First-principles data

When the cesium rubidium vanadium chloride Cs2RbVCl6 in Fm-3m is calculated with r2SCAN+U+rVV10, the shortest V–Cl distance is 2.38 Å, the shortest Rb–Cl distance is 3.03 Å and the shortest Cs–Cl distance is 3.84 Å.
When intermetallic SrYSn6 in P4/mmm is calculated with r²SCAN, the dNN(Sn–Sn) is 3.31 Å, the shortest Y–Sn distance is 3.31 Å and the shortest Sr–Sn distance is 3.39 Å.
We ran r²SCAN on Mg14SiSb in P-6m2 and found that its shortest Mg–Si distance is 3.06 Å, its dNN(Mg–Mg) is 3.08 Å and its shortest Mg–Sb distance is 3.13 Å.
We ran r²SCAN on Y2SiS5 in P2_1/c and found that its shortest Si–S distance is 2.10 Å and its shortest Y–S distance is 2.71 Å.
When Sr4Ru6O18Cl in I23 is calculated with r²SCAN, the shortest Ru–O distance is 1.94 Å, the shortest Sr–O distance is 2.56 Å and the shortest Sr–Cl distance is 2.97 Å.
We ran r²SCAN on NbCrPd14 in P4/mmm and found that its shortest Cr–Pd distance is 2.73 Å, its shortest Nb–Pd distance is 2.73 Å and its dNN(Pd–Pd) is 2.73 Å.
When Ca6Au2In in Immm is calculated with r²SCAN, the shortest Ca–Au distance is 2.95 Å, the shortest Au–In distance is 3.26 Å and the shortest Ca–In distance is 3.34 Å.
When Ba2Rh2Cu in Immm is calculated with r²SCAN, the shortest Rh–Cu distance is 2.54 Å and the shortest Ba–Rh distance is 3.21 Å.
When intermetallic La2Rh4CuSn3 in P-4m2 is calculated with r²SCAN, the shortest Rh–Sn distance is 2.60 Å, the shortest Rh–Cu distance is 2.62 Å and the shortest La–Rh distance is 3.31 Å.
We ran r²SCAN on intermetallic Y3NbFe8 in R3m and found that its dNN(Fe–Fe) is 2.52 Å, its shortest Nb–Fe distance is 2.93 Å and its shortest Y–Fe distance is 2.94 Å.
We ran r²SCAN on intermetallic Mg6InAl in P4/mmm and found that its shortest Mg–Al distance is 3.07 Å, its dNN(Mg–Mg) is 3.07 Å and its shortest Mg–In distance is 3.12 Å.
We ran r2SCAN+rVV10 on BaAgPS4 in I-4 and found that its shortest P–S distance is 2.05 Å, its shortest Ag–S distance is 2.51 Å and its shortest Ba–S distance is 3.12 Å.
When the calcium silver indium germanide Ca2Ag3InGe4 in P-4m2 is calculated with r²SCAN, the shortest Ag–Ge distance is 2.51 Å, the shortest In–Ge distance is 2.74 Å and the shortest Ca–Ag distance is 3.26 Å.
We ran r2SCAN+U on Pb2NiTeO6 in Fm-3m and found that its shortest Te–O distance is 1.92 Å, its shortest Ni–O distance is 2.06 Å and its shortest Pb–O distance is 2.82 Å.
When intermetallic SrPt4Bi12 in Im-3 is calculated with r2SCAN+rVV10, the shortest Pt–Bi distance is 2.78 Å and the shortest Sr–Bi distance is 3.71 Å.
When K3Li2GaF9 in P-3m1 is calculated with r²SCAN, the shortest Ga–F distance is 1.89 Å, the shortest Li–F distance is 1.99 Å and the shortest K–F distance is 2.77 Å.
We ran r²SCAN on the lanthanum ruthenium iridium boride LaRu2IrB2 in Cmmm and found that its shortest Ru–B distance is 2.20 Å, its shortest Ir–B distance is 2.23 Å and its dNN(La–La) is 3.00 Å.
When RbGeSbBr6 in P312 is calculated with r2SCAN+rVV10, the shortest Ge–Br distance is 2.81 Å, the shortest Sb–Br distance is 2.82 Å and the shortest Rb–Br distance is 3.36 Å.
We ran r²SCAN on intermetallic Pd6CuZn2 in P4_2/mnm and found that its shortest Pd–Cu distance is 2.53 Å and its shortest Pd–Zn distance is 2.61 Å.
We ran r2SCAN+rVV10 on the rubidium aluminum phosphide Rb3Al2P3 in P2_1/m and found that its shortest Al–P distance is 2.35 Å and its shortest Rb–P distance is 3.31 Å.
We ran r²SCAN on intermetallic Ca6Zn5In in Cmmm and found that its shortest Ca–Zn distance is 3.14 Å and its shortest Ca–In distance is 3.24 Å.
We ran r²SCAN on the cesium molybdenum fluoride CsMoF7 in Pa-3 and found that its shortest Mo–F distance is 1.87 Å and its shortest Cs–F distance is 3.07 Å.
We ran r2SCAN+rVV10 on Sr2HgBiP in P21/m and found that its shortest Hg–P distance is 2.45 Å, its shortest Hg–Bi distance is 2.88 Å and its shortest Sr–P distance is 2.93 Å.
When the potassium mercury cadmium chloride KHgCdCl5 in C2/c is calculated with r2SCAN+rVV10, the shortest Hg–Cl distance is 2.49 Å, the shortest Cd–Cl distance is 2.55 Å and the shortest K–Cl distance is 3.09 Å.
When the calcium copper platinum oxide CaCuPtO4 in Imma is calculated with r2SCAN+U, the shortest Cu–O distance is 2.01 Å, the shortest Pt–O distance is 2.02 Å and the shortest Ca–O distance is 2.19 Å.
We ran r²SCAN on intermetallic Cu2AuZn5 in Fmmm and found that its shortest Cu–Zn distance is 2.57 Å, its dNN(Zn–Zn) is 2.60 Å and its shortest Au–Zn distance is 2.70 Å.
When the lithium cobalt iron oxide Li8Co5Fe3O16 in P2/m is calculated with r2SCAN+U, the shortest Co–O distance is 1.91 Å, the shortest Fe–O distance is 2.01 Å and the shortest Li–O distance is 2.05 Å.
When intermetallic ZrIrGa4 in Cmcm is calculated with r²SCAN, the shortest Ir–Ga distance is 2.44 Å, the dNN(Ga–Ga) is 2.66 Å and the shortest Zr–Ga distance is 2.73 Å.
We ran r²SCAN on Chevrel-phase Mo3Se4 and found that its shortest Mo–Se distance is 2.54 Å.
We ran r2SCAN+rVV10 on Tl3AtBr2 in Immm and found that its shortest Tl–Br distance is 3.27 Å and its shortest Tl–At distance is 3.40 Å.
When intermetallic Cr4Mn5Al in P4/mmm is calculated with r²SCAN, the shortest Cr–Mn distance is 2.60 Å and the shortest Mn–Al distance is 2.67 Å.
When BaSrSb4 in Pm is calculated with r2SCAN+rVV10, the dNN(Sb–Sb) is 2.90 Å, the shortest Sr–Sb distance is 3.42 Å and the shortest Ba–Sb distance is 3.52 Å.